Calculated properties

Compound; Symmetry; Case; Functional; Remark; Result
Ag (100)/Ag2SiS3 (001); -; -; r2SCAN+rVV10; this method failed a lab check: work of separation; work of separation 1.04 J/m²
ScGeSe; P4/nmm; (001) surface, ending in Se over Sc; r2SCAN; -; work function 5.68 eV
NASICON-type NaSn2(PO4)3; R-3, No. 148; hole-type charge carriers; HSE06+SOC; The holes are so heavy that they may hop rather than move in bands, which the calculation assumes; "Seebeck coefficient at 600 K (doping 1e+18 per cm³) 806 μV/K; Seebeck coefficient at 600 K (doping 1e+19 per cm³) 608 μV/K; Seebeck coefficient at 600 K (doping 1e+20 per cm³) 409 μV/K; Seebeck coefficient at 600 K (doping 1e+21 per cm³) 213 μV/K"
Ge0.943Pb0.057Te; R3m, No. 160; substitutionally disordered alloy; r2SCAN+rVV10; -; "mixing energy 7.5 meV/atom; interaction parameter 0.279 eV per shared site; density 6.23 g/cm³; volume above Vegard's law 0.6 %"